Simulation summary

formula	space group	case	functional	remark	strain perpendicular to the (0001) plane [%]
trigonal CaMn2Sb2	P-3m1	under biaxial strain of +1% in the (0001) plane	GGA-PBEsol	not the ground state	-1.014
hexagonal Hf2GeN	P63/mmc	under biaxial strain of +2.4% in the (0001) plane	r2SCAN meta-GGA	-	-2.364
rhombohedral Co4CuAl5	R-3m	under biaxial strain of +2% in the (0001) plane	r2SCAN meta-GGA	-	-0.861
hexagonal Ca3Au2AgTl3	P-62m	under biaxial strain of +1.5% in the (0001) plane	r2SCAN meta-GGA	-	-1.287